{"formula": "Ca2FeWO6", "sg": "No. 225", "xc": "GGA-PBEsol", "lowest optical phonon frequency at Γ (imaginary shown as negative) [1/cm]": -216.4}
{"formula": "monoclinic HfO2", "case": "bromine diffusing interstitially, q=+1", "xc": "r²SCAN", "remark": "this method missed its lab check", "Em in the (1 0 0) plane [eV]": 1.71}
{"formula": "Bi2S3", "sg": "No. 167", "case": "-0.8% uniaxial strain along [0001]", "xc": "HSE", "lowest optical phonon frequency at Γ (imaginary shown as negative) [1/cm]": 27.31}
{"formula": "Tl3YAc2S6", "sg": "No. 12", "xc": "r²SCAN", "bandgap (r2SCAN, SOC not included) [eV]": 2.19}
{"formula": "Al4Sb3Te", "sg": "No. 121", "xc": "r²SCAN", "magnetization M [μB/atom]": 0.00}
{"formula": "Ba4Mg3Cd", "sg": "P4/mmm", "xc": "rMS-RPBEl", "formation energy from the elements [eV/atom]": -0.11}
{"formula": "LuCuO2", "sg": "R-3m", "xc": "r²SCAN", "splitting of the top two valence bands [eV]": 0.28}
{"formula": "BaSiO3", "sg": "No. 166", "case": "phosphorus-on-silicon substitution, site 3b at 0 0 0.5", "xc": "HSE", "(−/+) defect level above the top of the valence band [eV]": 4.25, "(−/+) defect level below the bottom of the conduction band [eV]": 1.06}